Simulation summary

Formula	Space group	measured	Theory	Remark	Result
Mo3S4	R-3	density = 5.2 g/cm³ (X-ray density from lattice parameters)	r2SCAN	-	density 5.11 g/cm³; energy above competing phases 51 meV/atom; cohesive energy 4.89 eV/atom; states at Fermi level 0.57 per eV per atom
DyAgTe2	P-421m	density = 7.5 g/cm³ (tetragonal, AgGdTe2 type, X-ray)	r2SCAN	-	density 7.35 g/cm³; energy above competing phases 3 meV/atom
L12 Pd3Au	Pm-3m	-	r2SCAN	-	density 13.76 g/cm³; energy above competing phases 0 meV/atom; cohesive energy 3.99 eV/atom; states at Fermi level 1.03 per eV per atom
amorphous Hf53Zr47 oxynitride with 13% N	-	-	r2SCAN+rVV10	a learned potential made the glass	density 7.732 g/cm³; Young's modulus 141.263 GPa; mean coordination of the cations 6.330; mean bond length 2.125 Å; formation energy -3.401 eV/atom
rhombohedral In2O3	-	density = 7.31 g/cm³ (rhombohedral, calculated from the unit cell); In2O3 (cubic, Ia-3): cohesive energy = 2152 kJ/mol (atomization energy at 0 K)	r2SCAN+rVV10	-	density 7.29 g/cm³; energy above competing phases 16 meV/atom; cohesive energy 4.66 eV/atom
Ca2AlO3Cl	P4/nmm	-	r2SCAN	-	density 3.28 g/cm³; energy above competing phases 9 meV/atom; cohesive energy 5.70 eV/atom
ordered CdTe0.2S0.8	I-4m2	-	r2SCAN	-	density 5.00 g/cm³; energy above competing phases 24 meV/atom; cohesive energy 2.68 eV/atom
CoAu2Te5	P-1	-	r2SCAN+rVV10	-	density 8.62 g/cm³; energy above competing phases 59 meV/atom; cohesive energy 3.20 eV/atom; states at Fermi level 0.26 per eV per atom
Cu2Co3O5	Pc	-	r2SCAN+U	-	density 6.23 g/cm³; energy above competing phases 47 meV/atom
Ti2N	Cmcm	Ti2N (P42/mnm): density = 4.913 g/cm³ (X-ray density)	PBEsol	-	density 4.88 g/cm³; states at Fermi level 0.73 per eV per atom
NiCo2(AsO4)2	P21/c	-	r2SCAN+U	-	density 4.91 g/cm³; energy above competing phases 12 meV/atom
ZrVO3	R3c	-	r2SCAN+U	-	density 5.35 g/cm³; energy above competing phases 35 meV/atom
RuSiO4	I41md	-	r2SCAN	-	density 5.83 g/cm³; energy above competing phases 134 meV/atom; cohesive energy 5.69 eV/atom
amorphous Si12Se88	-	-	r2SCAN+rVV10	a learned potential made the glass	density 3.896 g/cm³; Young's modulus 11.571 GPa; mean coordination 2.240; mean bond length 2.331 Å; formation energy -0.082 eV/atom
SrSe3	Aea2	-	r2SCAN+rVV10	-	density 4.76 g/cm³; energy above competing phases 53 meV/atom; cohesive energy 3.65 eV/atom
Mg3NbO5	P1	-	r2SCAN	-	density 4.33 g/cm³; energy above competing phases 41 meV/atom; cohesive energy 5.76 eV/atom
Cu3Ag3O2	P1	-	r2SCAN	-	density 8.719 g/cm³; mean distance to the nearest neighbour 2.107 Å; lattice constant a 4.721 Å; lattice constant b 4.966 Å; lattice constant c 5.054 Å; mean distance from Ag to its 2 nearest neighbours 2.380 Å
ScInS3	R3c	-	r2SCAN	-	density 3.900 g/cm³; mean distance to the nearest neighbour 2.558 Å; lattice constant a 6.537 Å; lattice constant c 17.67 Å; mean distance from the In site to its 6 nearest neighbours 2.652 Å
amorphous Si52Ge48 oxide	-	-	r2SCAN+rVV10	a learned potential made the glass	density 2.854 g/cm³; Young's modulus 53.880 GPa; mean coordination of the cations 4.015; mean bond length 1.683 Å; formation energy -2.349 eV/atom
Li2ZnZrO4	I-4m2	-	r2SCAN	-	density 4.91 g/cm³; energy above competing phases 46 meV/atom; cohesive energy 5.29 eV/atom
Ag2NiF6	P21/c	-	r2SCAN	-	density 5.36 g/cm³; energy above competing phases 24 meV/atom; cohesive energy 3.35 eV/atom
TiGa2Sn2	P4/nmm	-	r2SCAN	-	density 6.84 g/cm³; energy above competing phases 120 meV/atom; cohesive energy 3.55 eV/atom; states at Fermi level 0.40 per eV per atom
Ba2Cd3Sn	Fmmm	-	r2SCAN	-	density 6.08 g/cm³; energy above competing phases 18 meV/atom; cohesive energy 2.26 eV/atom; states at Fermi level 0.57 per eV per atom
ScTi9N9	P-1	-	r2SCAN	-	density 5.19 g/cm³; energy above competing phases 18 meV/atom; cohesive energy 6.60 eV/atom; states at Fermi level 0.40 per eV per atom
Zr4S5Se2Te	P3m1	-	r2SCAN+D3(BJ)	-	density 4.553 g/cm³; mean distance to the nearest neighbour 2.611 Å; lattice constant a 3.736 Å; lattice constant c 24.46 Å; mean distance from Zr to its 6 nearest neighbours 2.638 Å
Sr15LaAcHf15O48	P1	-	r2SCAN0	-	density 7.73 g/cm³; energy above competing phases 18 meV/atom
Be4ZnSe5	R3m	-	r2SCAN	-	density 4.506 g/cm³; mean distance to the nearest neighbour 2.247 Å; lattice constant a 3.721 Å; lattice constant c 45.76 Å; mean distance from the Be site to its 4 nearest neighbours 2.258 Å
amorphous In0.57Ga0.33Zn0.1O1.45	-	-	r2SCAN+rVV10	a learned potential made the glass	density 6.25 g/cm³
Ti2InN MAX phase	-	density = 6.54 g/cm³ (theoretical density from lattice parameters)	PBEsol	-	density 6.66 g/cm³; energy above competing phases -68 meV/atom; states at Fermi level 0.58 per eV per atom
MgBe3Te4	Pmn21	-	r2SCAN+rVV10	-	density 4.68 g/cm³; energy above competing phases 43 meV/atom; cohesive energy 3.50 eV/atom
KInTe2	I4/mcm	-	r2SCAN+rVV10	-	density 5.01 g/cm³; energy above competing phases -93 meV/atom; cohesive energy 3.03 eV/atom
amorphous HfAlOxNy (Hf:Al = 71:29, O:N = 51:49)	-	-	r2SCAN+rVV10	a learned potential made the glass	density 8.519 g/cm³; Young's modulus 175.379 GPa; mean coordination of the cations 5.453; mean bond length 2.074 Å; formation energy -2.582 eV/atom